First-principles data

1. Hf-Zr-Mn-Sn compound Hf2Zr4MnSn2 [Amm2, no. 38]: DFT-PBEsol cell volume V 370.2 Å³, number of atoms in the cell 18